First-principles data

formula; space group; system; theory; result
MnPd2; Pnma; (001) surface, ending in Pd over Mn; DFT-r2SCAN; tensile surface stress averaged over directions 1.0 N/m
Ti2Ni9Pd; P4/mmm; -; DFT-r2SCAN; "site moments (Ti) -0.11 μB; site moments (Pd) 0.19 μB"
CuZnGaSe3; Cm; -; DFT-r2SCAN; volume 22 Å³ per atom
In2AlP3 (indium aluminum phosphide); I-4m2, no. 119; -; DFT-r2SCAN; highest polar longitudinal frequency 434 cm-1
Na3Mn2BiO6 (sodium manganese bismuth oxide); C2/m, no. 12; under an applied pressure of 15 GPa; DFT-HSE06; "calculated smallest direct gap 2.439 eV; largest spin moment on one atom 3.691 μB"
ScFeC2 (scandium iron carbide); Amm2, no. 38; -; DFT-HSE06; net magnetic moment 0.4 μB per atom
Sc3Bi2Se; Immm; -; optB88-vdW; formation energy -1.1 eV per atom
RbK4Br5; Immm; -; r²SCAN+rVV10; formation energy -2.0 eV per atom